{"compound": "monoclinic intermetallic Pd2Al", "space_group": "No. 12", "method": "BEEF-vdW", "volume of the conventional unit cell [Å³]": 181.1, "number of atoms in the cell": 12}
{"compound": "cubic K2PbCuBr6 (potassium lead copper bromide)", "space_group": "No. 225", "method": "DFT (r2SCAN)", "unit cell volume (Z = 4) [Å³]": 1299}
{"compound": "trigonal Y3C2 (yttrium carbide)", "space_group": "No. 164", "method": "optB86b-vdW", "conventional cell volume [Å³]": 102.4, "number of atoms in the cell": 5}
{"compound": "orthorhombic TlLaMg2O5 (thallium lanthanum magnesium oxide)", "space_group": "No. 63", "method": "DFT (r2SCAN)", "unit cell volume [Å³]": 451.8, "number of formula units Z": 4}
{"compound": "tetragonal CsAgC2 (cesium silver carbide)", "space_group": "No. 131", "method": "DFT-PBEsol", "unit cell volume [Å³]": 235.5, "number of formula units Z": 2, "volume per atom [Å³]": 29.44}
{"compound": "tetragonal InGa4P5 (indium gallium phosphide)", "space_group": "No. 119", "method": "SevenNet-l3i5 (machine-learned potential)", "volume of the conventional unit cell (20 atoms) [Å³]": 438.1}
{"compound": "triclinic C30H32N2O2", "space_group": "No. 2", "method": "rVV10", "remark": "doubtful: two programs disagree under rVV10", "cell volume [Å³]": 556.7, "number of atoms in the cell": 66, "volume per atom [Å³]": 8.435}
{"compound": "monoclinic intermetallic TlBi", "space_group": "No. 11", "method": "r2SCAN+rVV10", "unit cell volume [Å³]": 251.4, "number of formula units Z": 4}
{"compound": "Sr3AsBi", "space_group": "Pm-3m", "method": "PBE+D3(BJ)", "unit cell volume [Å³]": 198.4, "number of atoms in the cell": 5}
{"compound": "orthorhombic Ni5F12 (nickel fluoride)", "space_group": "No. 65", "method": "r2SCAN+U", "volume of the unit cell [Å³]": 377.4, "number of atoms in the cell": 34}
{"compound": "monoclinic intermetallic Ru2AlGa3", "space_group": "No. 5", "method": "TM", "volume of the conventional unit cell [Å³]": 166.0, "number of formula units Z": 2}
{"compound": "Mg2SnS4", "space_group": "Cmc21", "method": "DFT (LDA)", "conventional cell volume [Å³]": 549.7, "number of formula units Z": 4, "volume per atom [Å³]": 19.63}
{"compound": "body-centered cubic Ta", "method": "DFT-PBE", "cell volume (2 atoms) [Å³]": 36.69}
{"compound": "cubic intermetallic Mg2Cd", "space_group": "No. 225", "method": "DFT-PBE", "volume of the conventional unit cell [Å³]": 306.6, "number of formula units Z": 4}
{"compound": "orthorhombic intermetallic Mn3Cu", "space_group": "No. 63", "method": "DFT (r2SCAN)", "cell volume [Å³]": 221.3, "number of formula units Z": 4}
{"compound": "Pt2Pd3Ni3", "space_group": "Pmmm", "method": "DFT (r2SCAN)", "remark": "doubtful", "cell volume (Z = 1) [Å³]": 108.5, "volume per atom [Å³]": 13.56}